compound	symmetry	functional	remark	result	measured
SrLa2Te3	C2/m	r2SCAN+rVV10	-	density 5.98 g cm⁻³; E_compound − E_competing phases 35 meV/atom; E_coh per atom 4.84 eV atom⁻¹; D(E_F) 0.51 per eV per atom	-
NaAuH3	P-1	r2SCAN+rVV10	-	mean Bader charge on sodium atoms 0.86 e; mean Bader charge on gold atoms -0.14 e; mean Bader charge on hydrogen atoms -0.24 e	-
glassy 68.2ZnO–13.6In2O3–18.2WO3 (mol%)	-	r2SCAN+rVV10	a learned potential made the glass; this method failed its lab check; its conductivities tend to be low	Allen-Feldman thermal conductivity at 600 K 0.793 W/(m·K)	-
Nd2Fe2O3Se2	I4/mmm	r2SCAN	4f levels left out	computed energy gap 0.60 eV	-
RbICl2	P63/mmc	DD-RSH-CAM	-	computed E_g^dir 5.769 eV	-
Ca2Pt3In	R-3m	r2SCAN	-	N_3d(E_F) of Ca in states/(eV·Ca atom) 0.26; N_5d(E_F) of Pt in states/(eV·Pt atom) 0.25; N_5s(E_F) of In in states/(eV·In atom) 0.054; N_5p(E_F) of In in states/(eV·In atom) 0.48	-
Ti3Co2Ir	P-3m1	r2SCAN	metallic, and in good metals electrons carry most of the heat	Pugh's ductility index (B/G) 2.08; longitudinal wave speed c_L 5.86 km s⁻¹; shear-wave speed c_s 3.17 km s⁻¹; average acoustic velocity 3.54 km s⁻¹; T_D 438 K; minimum lattice thermal conductivity κ_min 1.2 W/(m·K)	-
AuP	P21/c	r2SCAN+rVV10	-	computed energy gap 1.02 eV	-
TaNbZn4	F-43m	r2SCAN	-	elastic tensor component C11 305 GPa; elastic tensor component C12 91.8 GPa; elastic tensor component C44 98.8 GPa	-
SrScIrO6	P312	r2SCAN	-	single-axis rms displacement u_rms (Sr, 298 K) 0.097 angstrom; single-axis rms displacement u_rms (Sc, 298 K) 0.093 angstrom; single-axis rms displacement u_rms (Ir, 298 K) 0.078 angstrom; single-axis rms displacement u_rms (O, 298 K) 0.105 angstrom	-
LuCd4O(BO3)3	Cm	r2SCAN0	-	cell length a 7.876 angstrom; b-axis lattice constant 15.639 angstrom; cell length c 3.432 angstrom; lattice parameter β 99.80 degrees	-
C17H20ClN	P21	r2SCAN+rVV10	-	zz component of the N electric-field-gradient tensor in its principal axis system -12.0 ×10²¹ V/m²; asymmetry parameter η of the N EFG tensor 0.02; unsigned quadrupole coupling constant (QCC) of N 5.95 MHz; highest ν_NQR(N) 4.48 MHz; zz component of the Cl electric-field-gradient tensor in its principal axis system 32.6 ×10²¹ V/m²; asymmetry parameter η of the Cl EFG tensor 0.01	-
AlPS4	I-4	PBEsol	-	hole conductivity effective mass (directional harmonic mean) 0.874 mₑ; VRH shear modulus G 16.35 GPa; VRH-averaged elastic modulus E 40.21 GPa; C11 46.30 GPa; C12 1.49 GPa	-
Mn2TiSe4	Cm	r2SCAN	-	saturation magnetisation μ_0M_s 0.001 T; electron spin polarisation at ε_F 71 %	-
NiGaPb2O6	R3	PBEsol	-	volume 11.8 Å³ per atom	-
C4H4ON2S	P-1	r2SCAN+rVV10	without LO-TO splitting	ω_max(Γ) 3216 cm-1	-
Ni2Pt	P1	r2SCAN	-	formation energy -0.08 eV atom⁻¹	-
Si(111) (Fd-3m) on GaSe(0001) (P-6m2)	-	r2SCAN+rVV10 with HSE06 band edges	-	valence band discontinuity ΔE_v (positive if higher in Si) 0.39 eV; conduction band discontinuity ΔE_c (positive if higher in Si) -0.27 eV	the interface of Si with GaSe: valence band offset = 0.74 eV (Si's edge is the higher, amorphous Si on cleaved GaSe, photoemission), conduction band offset = 0.2 eV (GaSe's edge is the higher, amorphous Si on cleaved GaSe, photoemission)
MgIrNi2C	P4/mmm	PBEsol	-	basal-plane ρλ 15.88 10⁻¹⁶ Ω m²; product of resistivity and electron mean free path along the c direction 9.255 10⁻¹⁶ Ω m²; VRH Poisson's ratio 0.318; longitudinal acoustic velocity (polycrystalline average) 5.806 km s⁻¹; shear sound speed (polycrystalline) 3.001 km s⁻¹; θ_D from elastic constants 441.2 K	-
Mg3Pd4In	I4/mmm	r2SCAN	-	plasma energy ħω_p 7.31 eV; rms band velocity at the Fermi level 9.47 ×10⁵ m/s; resistivity–mean free path product (ρλ) 8.98 ×10⁻¹⁶ Ω m²; lowest Drude plasma frequency 7.27 eV; maximum plasma energy ħω_p 7.38 eV; resistivity scaling figure of merit ρλ for the best axis 8.85 ×10⁻¹⁶ Ω m²	-
La3ZnAlS7	P63	r2SCAN	-	largest phonon frequency in the Brillouin zone 486 cm-1; highest zone-centre LO frequency 486 cm-1; phonon band centre 202 cm-1; Debye temp. (from avg. phonon frequency) 388 K; largest frequency gap in the phonon band structure 63 cm-1; zero-point energy (ZPE) 37.6 meV/atom	-
P-3m1 MgO2H2(0001) on P31c Si3N4(10-10)	-	r2SCAN+rVV10	-	interface separation energy 1.67 J/m^2; d_min (film–substrate) 1.01 angstrom; potential step due to the interface dipole -3.76 eV	-
KEuPdO3	C2/m	r2SCAN	-	elastic tensor component C44 26.0 GPa; elastic tensor component C55 30.9 GPa; elastic tensor component C66 63.2 GPa; elastic tensor component C15 17.3 GPa; elastic tensor component C25 5.0 GPa; elastic tensor component C35 2.7 GPa	-
PbTiO3(210) (P4mm) on Cu2ZnSiTe4(001) (I-42m)	-	r2SCAN+rVV10 with HSE06 band edges	-	valence band discontinuity ΔE_v (positive if higher in PbTiO3) -1.45 eV; conduction band discontinuity ΔE_c (positive if higher in PbTiO3) 0.52 eV	-